BeIn2S4 (I-4), Cd-on-In substitution; the study of a defect (r²SCAN+rVV10, against HSE06's band edges, with one trapped carrier's self-interaction removed); defect's formation energy in mid-gap, under the growth that favours it 0.74 eV
CuHg2AlSe4 (I-4), interstitial Cu; the study of a defect (r²SCAN, against HSE06's band edges); defect's formation energy in mid-gap, under the growth that favours it 0.56 eV; interstitial's formation energy in mid-gap, from its element 0.56 eV
Ca5Al2As6 (Pbam), interstitial H; the study of a defect (r²SCAN+rVV10, against HSE06's band edges); defect's formation energy in mid-gap, under the growth that favours it 1.26 eV
Ca6Sn2O (Fm-3m), interstitial Ni; the study of a defect (r²SCAN, against HSE06's band edges); defect's formation energy in mid-gap, under the growth that favours it 1.24 eV; interstitial's formation energy in mid-gap, from its element 0.98 eV
Ga4Sb3As (I-42m), Al at an interstitial site; the study of a defect (r²SCAN+rVV10, against HSE06's band edges); defect's formation energy in mid-gap, under the growth that favours it 2.65 eV; interstitial's formation energy in mid-gap, from its element 2.31 eV
T2-MgAl2C2 (P-3m1), N on C's site; the study of a defect (r²SCAN, against HSE06's band edges); defect's formation energy in mid-gap, under the growth that favours it 0.85 eV
Sn3S4 (C2/m), interstitial Cd; the study of a defect (r²SCAN+rVV10, against HSE06's band edges); defect's formation energy in mid-gap, under the growth that favours it -0.17 eV; interstitial's formation energy in mid-gap, from its element -1.22 eV